Calculated properties

formula & space group & case & method & lowest bright exciton energy [eV] \\
\hline
HfPtO$_4$ & C2/m, monoclinic & - & HSE06+BSE & 3.177 \\
BaNiO3 & P63mc & - & HSE06+BSE & 2.683 \\
RuO$_4$ & C2/c, monoclinic & at 3 GPa & G0W0+BSE & 3.966 \\